Y4N2S3 (C2/m), at 300 K by r2SCAN meta-GGA => frequency ω at which the normalized cumulative κ_L of 100 nm grains reaches 50% 89 cm⁻¹, frequency ω at which the normalized cumulative κ_L of 100 nm grains reaches 90% 192 cm⁻¹
C20H14F4O4 (P-1, no. 2) by r²SCAN+rVV10 shifted to the HSE06 gap => n(0) 1.77, electronic dielectric constant 3.14, optical constant n at 589 nm 1.84, birefringence in the long-wavelength limit 0.514, Δn at 589 nm 0.630, Abbe value 13
Ir3PtSn4 (Pmn2_1, no. 31), (010) facet, slab: large by learned potential, on a structure that it relaxed and DFT didn't => MLIP adsorption energy of H (MLIP-relaxed structure, no DFT relaxation) -0.53 eV, MLIP adsorption energy of S (MLIP-relaxed structure, no DFT relaxation) -0.62 eV, MLIP-predicted adsorption energy difference (H minus S) at the MLIP-optimized geometry without DFT reoptimization 0.09 eV
Sr2Ir5Zn12 (R-3m, no. 166) by r2SCAN meta-GGA => strontium 4d density of states at the Fermi energy per eV per strontium atom 0.87, iridium 5d density of states at the Fermi energy per eV per iridium atom 0.94, zinc 3d density of states at the Fermi energy per eV per zinc atom 0.015
CsAg(SeO4)2 (C2/m, no. 12) by r2SCAN meta-GGA => electron DOS effective mass 9.6 m₀, CB effective density of states at 300 K 7.5e+20 cm^-3, CB1–CB2 separation 4.19 eV, effective mass (holes) 3.2 m₀, valence-band density-of-states effective mass 5.8 m₀, effective density of states for holes at T = 300 K 3.5e+20 cm^-3
V2P3O10 (P2_1/m, no. 11) by r²SCAN+U => heat of formation -2.49 eV atom⁻¹
MgZrPt2 (Fm-3m, no. 225) by r2SCAN meta-GGA => mean atoms-in-molecules (AIM) basin volume for Mg 5.4 Å^3, mean atoms-in-molecules (AIM) basin volume for Zr 12.6 Å^3, mean atoms-in-molecules (AIM) basin volume for Pt 25.6 Å^3
Mg4Te3Se (P-4m2, no. 115), (100) facet, terminated by Mg2Te2 over Mg2TeSe, from the bulk band edges by r²SCAN+rVV10 => valence band maximum below the vacuum level 6.28 eV
TaGa3 (I4/mmm, no. 139) by r2SCAN meta-GGA => plasma frequency 2.5 eV, square root of the mean-square Fermi velocity 0.47 ×10⁶ m/s, ħω_ln 16 meV, root-mean-square phonon energy ħω_2 weighted by electron–phonon coupling 18 meV, λ⟨(ħω)²⟩ 54 meV², phonon energy at 50% of the integrated e-ph coupling strength λ 16 meV
Ti3Te4 (R-3m, no. 166), cell parameters taken from Sn3Te4 by HSE06 hybrid DFT => computed E_g 0.00 eV
ZrSe2 (P21/m) by r2SCAN meta-GGA => elastic constant C44 27.4 GPa, elastic constant C55 30.6 GPa, elastic constant C66 41.7 GPa, elastic constant C15 -11.4 GPa, elastic constant C25 2.0 GPa, elastic constant C35 -12.2 GPa
Zr4InC2Se (P-6m2, no. 187) by r2SCAN meta-GGA => worst-axis ρ_0λ 73.0 ×10⁻¹⁶ Ω m²
FeBSe3 (P-3m1, no. 164) by r²SCAN+rVV10 => V/N 17.9 A^3/atom
SrCdAsI (R-3m, no. 166), 2D slab, thickness of 2 layers by HSE06+D3 => computed E_g 1.45 eV
B2 LaMg (Pm-3m, no. 221) by r2SCAN meta-GGA => vibrational free energy at 50 K 22 meV per atom, vibrational free energy at 100 K 15 meV per atom, vibrational free energy at 200 K -11 meV per atom, vibrational free energy at 298 K -49 meV per atom, vibrational free energy at 600 K -210 meV per atom, vibrational free energy at 1000 K -482 meV per atom
thallium(I) difluorophosphate (TlPO2F2) (Cmcm, no. 63) by r²SCAN+rVV10 => mean atoms-in-molecules (AIM) basin volume for Tl 30.3 Å^3, mean atoms-in-molecules (AIM) basin volume for P 2.9 Å^3, mean atoms-in-molecules (AIM) basin volume for O 18.1 Å^3, mean atoms-in-molecules (AIM) basin volume for F 13.8 Å^3
CaNiGa (Pnma, no. 62) by r2SCAN meta-GGA => absorption cross section per unit volume of a small sphere in water from 400 to 700 nm 23 μm²/μm³, absorption cross section per unit volume of a small sphere in water from 700 to 1350 nm 5.6 μm²/μm³
Sr3Mg2In9 (Immm, no. 71) by r2SCAN meta-GGA => zz component of the Mg electric-field-gradient tensor in its principal axis system 0.30 ×10²¹ V/m², EFG asymmetry parameter η at the Mg site 0.47, abs(C_Q) for Mg 1.46 MHz, highest Mg NQR frequency 0.422 MHz
HfIrPd2 (P4/mmm, no. 123) by r2SCAN meta-GGA => computed E_g 0.00 eV
C (Fd-3m), P on C's site next to S on C's site by r2SCAN meta-GGA => metastable trap level E_t − E_v (+1/0) 3.19 eV, metastable trap level E_t − E_v (0/-1) 3.42 eV
In4GaScN6 (P3, no. 143) by LAK => electron effective mass m* 0.19 m₀
Y2Ni3Al9 (Cmcm, no. 63) by r2SCAN meta-GGA => real part of the dielectric function at 633 nm 11, ε_2 at 633 nm 31
Mn4Pd3Ni (P4/mmm, no. 123) by HSE06 hybrid DFT => computed E_g 0.00 eV
Ga4AlAsSb4 (Cm, no. 8) by WC => near-Fermi-level density of states (DOS, window half-width ≈ 0.4 eV) 0.051 states/eV per atom